With r2SCAN+D4, we obtain for GaGeH₃CO₃ [R-3] a volume of the conventional unit cell (hexagonal axes, 54 atoms) of 637.2 Å³.
Calculations on Ni₂LaSi₂ [I4/mmm] with GGA-PBE yield a volume of the conventional unit cell (Z = 2) of 164.6 Å³ and a volume per atom of 16.46 Å³.
Calculations on NaV2F6 [P4/n] with PBE+U yield a volume of the conventional unit cell (18 atoms) of 253.1 Å³.
Calculations on Ga₃Hf [Fmmm] with DFT-LDA yield a volume of the conventional unit cell of 258.6 Å³, a number of formula units Z of 4 and a volume per atom of 16.16 Å³.
With SevenNet-l3i5 (machine-learned potential), we obtain for ZnAg₂Ti₂F₁₄ [C2/m] a volume of the conventional unit cell of 531.6 Å³ and a number of formula units Z of 2.
Calculations on InAg₂Li₄ [Fmm2] with GGA-PBEsol yield a volume of the conventional unit cell (28 atoms) of 494.5 Å³.
With r2SCAN+rVV10, we obtain for NaEuCl4 [P-1] a volume of the conventional unit cell (12 atoms) of 301.2 Å³.
With PET-OMAD-S+D3(BJ) (machine-learned potential), we obtain for AuAg₃C₄N₄S₄ [Pm] (remark: doubtful: it relaxed to a cell whose proportions differ from the given one's by over 8%) a volume of the conventional unit cell of 279.4 Å³ and a number of atoms in the cell of 16.
With r²SCAN, we obtain for Cs5SiBiAs2 [P21/m] a volume of the conventional unit cell of 777.8 Å³ and a number of atoms in the cell of 18.
Calculations on α-CaSiN₂ with optB86b-vdW yield a volume of the conventional unit cell (64 atoms) of 773.1 Å³.
Calculations on fcc Pd with GFN1-xTB (tight binding) yield a volume of the conventional unit cell of 63.21 Å³, a number of atoms in the cell of 4 and a volume per atom of 15.80 Å³.
With SG4, we obtain for ordered Ta₀.₇₅Nb₀.₂₅CoGe [P-43m] a volume of the conventional unit cell (12 atoms) of 179.6 Å³.
Calculations on ordered GeS₀.₃₇₅Se₀.₂₅Te₀.₃₇₅ [C2/m] with SevenNet-l3i5 (machine-learned potential) yield a volume of the conventional unit cell of 754.1 Å³ and a number of atoms in the cell of 32.
Calculations on BiMg₂Sb₃O₁₂ [Cmm2] with SCAN yield a volume of the conventional unit cell of 414.5 Å³ and a number of atoms in the cell of 36.
Calculations on RuCrV₂N₄ [P3m1] with r²SCAN yield a volume of the conventional unit cell of 69.70 Å³ and a number of atoms in the cell of 8.
Calculations on BaTiO3 [Amm2] with GGA-PBEsol yield a volume of the conventional unit cell of 127.9 Å³ and a number of formula units Z of 2.